orthorhombic Sr2Si (001) deposited on hexagonal K3P (0001) by r2SCAN+rVV10 => separation work 0.53 J m⁻², shortest nearest-neighbour distance across the interface 3.09 Å, interface dipole potential 1.11 eV
Cmcm TiSi2(021) on Fd-3m Si(110) by r2SCAN+rVV10 (remark: this method failed a lab check: work of separation) => separation work 2.23 J m⁻²
GaSe (0001) (P63/mmc) deposited on zircon-type HfSiO4 (101) by r2SCAN+rVV10 => separation work 0.48 J m⁻², shortest nearest-neighbour distance across the interface 2.93 Å, interface dipole potential -0.44 eV
C2/m CoGe(110) on Im-3m Nb(111) by r2SCAN+rVV10 => separation work 4.28 J m⁻², shortest nearest-neighbour distance across the interface 2.46 Å, work function difference (film minus the substrate) 1.04 eV